DFT results

r²SCAN predicts that Mg3AuIn (space group Pm-3m) has an absorption cross section per particle volume (C_abs/V) for a small sphere immersed in water, 400 to 700 nm of 12 μm²/μm³ and an absorption cross section per particle volume (C_abs/V) for a small sphere immersed in water, 700 to 1350 nm of 1.7 μm²/μm³.
r²SCAN predicts that MnPd5Sn (space group P4/mmm) has an absorption cross section per particle volume (C_abs/V) for a small sphere immersed in water, 400 to 700 nm of 15 μm²/μm³ and an absorption cross section per particle volume (C_abs/V) for a small sphere immersed in water, 700 to 1350 nm of 5.6 μm²/μm³.
r²SCAN gives La2Mo2N5 (space group P4/mmm) an absorption cross section per particle volume (C_abs/V) for a small sphere immersed in water, 400 to 700 nm of 15 μm²/μm³ and an absorption cross section per particle volume (C_abs/V) for a small sphere immersed in water, 700 to 1350 nm of 8.9 μm²/μm³.
r²SCAN gives La2Rh3Au (space group R-3m) an absorption cross section per particle volume (C_abs/V) for a small sphere immersed in water, 400 to 700 nm of 13 μm²/μm³ and an absorption cross section per particle volume (C_abs/V) for a small sphere immersed in water, 700 to 1350 nm of 3.4 μm²/μm³.